Simulation summary

## MoSi2-type AlAu2, +3% biaxial strain in the (110) plane, other dimensions held
r2SCAN results
minimum optical phonon frequency ω_min at the Γ point (imaginary modes negative): 55.68 cm-1

## C3H12Li2N6O7S in C2/c, No. 15
r²SCAN+rVV10 results
volume per atom: 8.9 A^3/atom

## Cr2YSrO8 in F222, No. 22
r²SCAN+U results
pressure coefficient of the band gap dE_g/dP: 2.9 meV/GPa
calculated band gap volume deformation potential: -0.31 eV
calculated V(∂E_g^dir/∂V): 0.03 eV
log-log slope of magnetic moment versus volume: 0.22
modulus of hydrostatic compression: 106 GPa

## bixbyite In2O3 in Ia-3, holes
r²SCAN + SOC results
remark: The holes are so heavy that they may hop rather than move in bands, which the calculation assumes
highest power factor normalised by the relaxation time at room temperature: 21 ×10¹⁰ W/(m K² s)
highest power factor normalised by the relaxation time at 600 K: 25 ×10¹⁰ W/(m K² s)
highest power factor normalised by the relaxation time at 900 K: 24 ×10¹⁰ W/(m K² s)

## AuBiSrTe3 in P2_1/m, No. 11
r²SCAN+rVV10 results
remark: has imaginary modes; without LO-TO splitting
maximum zone-center phonon frequency (no LO-TO splitting): 130 cm-1

## InVO5P in P-1, No. 2
r²SCAN+U results
remark: without LO-TO splitting
maximum zone-center phonon frequency (no LO-TO splitting): 1050 cm-1

## diamond-cubic Ge in Fd-3m, Ga on Ge's site next to S on Ge's site
HSE06 results
binding energy of the complex (Ga_Ge^- + S_Ge^2+ -> (Ga_Ge–S_Ge)^+, positive = bound): 1.04 eV
binding energy of the complex (Ga_Ge^- + S_Ge^+ -> (Ga_Ge–S_Ge)^0, positive = bound): 0.77 eV
binding energy of the complex (Ga_Ge^- + S_Ge^0 -> (Ga_Ge–S_Ge)^-, positive = bound): 0.56 eV

## AuCrO4 in P21/m
r²SCAN+U results
stiffness coefficient c44: 15.7 GPa
stiffness coefficient c55: 12.8 GPa
stiffness coefficient c66: 30.8 GPa
stiffness coefficient c15: 1.4 GPa
stiffness coefficient c25: 8.4 GPa
stiffness coefficient c35: 11.0 GPa

## HfCo2NiO6 in R3, No. 146
HISS results
conduction-band effective mass: 1.27 m_0

## NiPd12Pt3 in P4/mmm
r2SCAN results
volume per atom: 14.8 A^3/atom

## half-Heusler SnPdHf, valence-band holes
r²SCAN + SOC results
remark: The undoped crystal's own electrons and holes change the coefficient by 10 μV/K or more up to 10¹⁹ per cm³ at 600 K and up to 10²⁰ at 900 K, and the second set's often at heavier doping and lower temperature too. Those values, of which some even have their sign reversed, hang on the gap, and on giving electrons and holes the same relaxation time. HSE06 gives these bands a gap of 0.57 eV
300 K Seebeck coefficient when doped to 1e+18 carriers per cubic centimeter: 581 uV/K
300 K Seebeck coefficient when doped to 1e+19 carriers per cubic centimeter: 384 uV/K
300 K Seebeck coefficient when doped to 1e+20 carriers per cubic centimeter: 194 uV/K
300 K Seebeck coefficient when doped to 1e+21 carriers per cubic centimeter: 53 uV/K

## MgB2S4O16 in C2/c, No. 15
r2SCAN results
mean Bader effective charge Q_B of Mg: 1.81 e
mean Bader effective charge Q_B of B: 2.46 e
mean Bader effective charge Q_B of S: 4.10 e
mean Bader effective charge Q_B of O: -1.45 e

## wurtzite-derived Zn2PN3, valence-band holes
r²SCAN + SOC results
maximum S²σ/τ at room temperature for abs(S) ≥ 100 μV/K: 21 ×10¹⁰ W/(m K² s)

## Pt2V5Ti in P-4m2, No. 115
r2SCAN results
EFG V_zz (Ti): 2.98 ×10²¹ V/m²
EFG asymmetry parameter η at the Ti site: 0.00
Ti NQCC (absolute value): 17.8 MHz
maximum titanium nuclear quadrupole resonance (NQR) frequency: 3.82 MHz

## AlZnPSe in R3m, No. 160, n-type carriers
r²SCAN + SOC results
300 K Seebeck coefficient when doped to 1e+18 carriers per cubic centimeter: -472 uV/K
300 K Seebeck coefficient when doped to 1e+19 carriers per cubic centimeter: -278 uV/K
300 K Seebeck coefficient when doped to 1e+20 carriers per cubic centimeter: -111 uV/K
300 K Seebeck coefficient when doped to 1e+21 carriers per cubic centimeter: -35 uV/K

## C8H12N2S2Zn2 in Cmc21
r²SCAN+rVV10 results
EFG V_zz (N): -6.88 ×10²¹ V/m²
EFG asymmetry parameter η at the N site: 0.37
N NQCC (absolute value): 3.40 MHz
maximum nitrogen nuclear quadrupole resonance (NQR) frequency: 2.87 MHz
EFG V_zz (Zn): 2.54 ×10²¹ V/m²
EFG asymmetry parameter η at the Zn site: 0.42

## HgCu2SiSe2S2 in Fmm2, No. 42, n-type carriers
r²SCAN + SOC results
remark: The undoped crystal's own electrons and holes change the coefficient by 10 μV/K or more up to 10¹⁸ per cm³ at 600 K and up to 10¹⁹ at 900 K, and the second set's often at heavier doping and lower temperature too. Those values hang on the gap, and on giving electrons and holes the same relaxation time. r2SCAN usually makes a gap too narrow. HSE06 gives these bands a gap of 1.30 eV
900 K Seebeck coefficient when doped to 1e+18 carriers per cubic centimeter: -245 uV/K
900 K Seebeck coefficient when doped to 1e+19 carriers per cubic centimeter: -266 uV/K
900 K Seebeck coefficient when doped to 1e+20 carriers per cubic centimeter: -159 uV/K

## VCsCl3 in P6_3/mmc, No. 194
r²SCAN + SOC results
magnetic anisotropy energy density: -0.062 MJ/m³
anisotropy energy E_ani: -0.052 meV per magnetic atom

## rhombohedral Al2O3(0001)/Mg3Sb2(0001) interface, coincidence cell 2
r²SCAN+rVV10 results
work of separation (WoS): 2.57 J/m²
closest atomic contact across the interface: 2.19 angstrom
interface dipole potential: -1.57 eV

## AgMgAlCl6 in P-31c
HSE06 results
calculated band gap: 4.66 eV

## Rb3Se2S in P-62m
r²SCAN+rVV10 results
square root of the per-axis mean-square displacement (MSD) of Rb at 298 K: 0.162 angstrom
square root of the per-axis mean-square displacement (MSD) of Se at 298 K: 0.160 angstrom
square root of the per-axis mean-square displacement (MSD) of S at 298 K: 0.159 angstrom

## Al3Ga6Zn2 in R-3m, No. 166
r2SCAN results
L*: 96
redness (a*): 0.00
colour coordinate b*: 0.00
CIELAB chroma C*: 0.00

## Fe7Re6 in R-3m
HSE12 results
near-Fermi-level density of states (DOS, window half-width ≈ 0.4 eV): 0.435 states/eV per atom
spin polarization around the Fermi energy: -21.71 %
largest on-site spin moment: 3.136 Bohr magnetons

## AlZr2C in R-3m, No. 166
r2SCAN results
shear modulus: 85.9 GPa
Young modulus: 210 GPa
Poisson's ratio: 0.22
density: 5.31 g/cm3
modulus of hydrostatic compression: 126 GPa
universal anisotropy index A^U: 0.90
experiment: AlZr2C (P63/mmc): density = 5.3 g/cm³ (theoretical density from lattice parameters)

## C10H14N2NiO6 in P21
r²SCAN+rVV10 results
stiffness coefficient c11: 37.4 GPa
stiffness coefficient c12: 5.0 GPa
stiffness coefficient c13: 9.0 GPa
stiffness coefficient c22: 43.5 GPa
stiffness coefficient c23: 6.4 GPa
stiffness coefficient c33: 90.2 GPa

## Zn2InGa9 in P6/mmm
r2SCAN results
absorptive part of the interband relative permittivity at 0.5 eV: 225
absorptive part of the interband relative permittivity at 0.75 eV: 131
absorptive part of the interband relative permittivity at 1 eV: 98
absorptive part of the interband relative permittivity at 1.25 eV: 63
absorptive part of the interband relative permittivity at 1.5 eV: 40
absorptive part of the interband relative permittivity at 2 eV: 26

## NiPtAl2 in P4/mmm, +0.8% uniaxial strain along [001]
r2SCAN results
near-Fermi-level density of states (DOS, window half-width ≈ 0.2 eV): 0.414 states/eV per atom
⟨v_F⟩: 6.594 10⁵ m/s
elastic strain energy: 0.256 meV per atom
uniaxial stress (tension positive): 0.744 GPa

## LuCaSeS in R3m, No. 160
r2SCAN results
minimum optical phonon frequency ω_min at the Γ point (imaginary modes negative): 134.2 cm-1

## Ga2Te3 in Cc, No. 9, at 600 K
r²SCAN+rVV10 results
force from third-order IFCs as % of that from second-order IFCs at classical thermal displacements: 26
percentage contribution of four-phonon processes to the scattering of heat-carrying phonons: 19
percentage of κ_lat carried by phonon coherences: 7

## SnRuMnTa in F-43m, No. 216, at 300 K
r2SCAN results
median phonon MFP for thermal transport: 42 nm
median phonon group velocity (heat-carrying modes): 2.6 km/s
median relaxation time τ of the heat carriers: 14 ps

## Zn4S2SeTe in Pm, No. 6, +1.6% uniaxial strain along [100]
PBEsol results
remark: without LO-TO splitting
maximum zone-center phonon frequency (no LO-TO splitting): 307 cm-1

## suolunite (Ca2Si2O5(OH)2·H2O) in Fdd2
r2SCAN results
conduction-band effective mass: 0.48 m_0